{"formula": "monoclinic aluminum orthoniobate", "sg": "C2/m", "case": "V(O), lattice site 4i, frac. coords [0.37, 0, 0.81]", "xc": "r2SCAN with HSE06 band edges", "unpaired electron number in the q = +2 state": 0.00, "unpaired electron number in the q = +1 state": 1}
{"formula": "monoclinic PbSeTeZn", "sg": "Cc", "xc": "DFT-PBEsol", "average distance from the Pb site to its 4 nearest neighbors [Å]": 3.062}
{"formula": "tetragonal AgAlSe₄Si", "sg": "I-4", "xc": "r2SCAN+rVV10 and r2SCAN", "electron polaron coupling constant α": 0.545, "polaron binding energy E_pol (electron) [meV]": 17, "conduction-band polaron mass [m_0]": 0.30, "hole–LO-phonon Fröhlich coupling α_h": 1.16, "hole polaron binding energy [meV]": 37, "hole polaron effective mass [m_0]": 1.5}
{"formula": "triclinic Au₂CuPS₄", "sg": "P1", "xc": "DFT (r2SCAN)", "electron polaron coupling constant α": 0.380, "polaron binding energy E_pol (electron) [meV]": 9.3, "conduction-band polaron mass [m_0]": 0.42, "hole–LO-phonon Fröhlich coupling α_h": 0.408, "hole polaron binding energy [meV]": 10, "hole polaron effective mass [m_0]": 0.52}
{"formula": "triclinic BiMoSbSe₅", "sg": "P1", "xc": "r2SCAN+rVV10", "mean atomic volume [A^3/atom]": 27.4}
{"formula": "tetragonal lanthanum nickel silicide LaNi₂Si₂", "sg": "I4/mmm", "case": "(101) surface, outermost layer a half layer of La, subsurface Ni", "xc": "DFT (r2SCAN)", "direction-averaged surface stress (tensile positive) [N/m]": 1.2}
{"formula": "triclinic bismuth manganese niobium oxide BiMnNbO₅", "sg": "P-1", "xc": "r2SCAN+U shifted to the HSE06 gap", "lowest photon energy with direct absorption coefficient α_dir ≥ 1 μm⁻¹ [eV]": 3.78, "calculated E_onset − E_g [eV]": 0.05, "lowest photon energy with direct absorption coefficient α_dir ≥ 10 μm⁻¹ [eV]": 4.27, "coefficient of direct absorption for 589 nm light [per μm]": 0.00, "ideal solar conversion efficiency of a 0.5 micron thick PV cell without phonon-assisted absorption [%]": 0.3}
{"formula": "rhombohedral intermetallic FeCo₄", "sg": "R-3m", "expt.": "Fe0.2Co0.8 (alloy): saturation moment per atom = 1.95 μB", "xc": "r2SCAN + spin-orbit coupling", "magnetocrystalline anisotropy energy per unit volume [MJ/m³]": -0.45, "magneto-crystalline anisotropy energy E_MCA [meV per magnetic atom]": -0.031, "net spin magnetization [T]": 2.21}